DFT results

1. Ca₃Ag₉Ga₂ (Immm): r2SCAN volume of the conventional unit cell (Z = 2) 588.3 Å³
2. Ga₂Se₂S₃ (C2/m): HSE06+D3(BJ) volume of the conventional unit cell (14 atoms) 301.8 Å³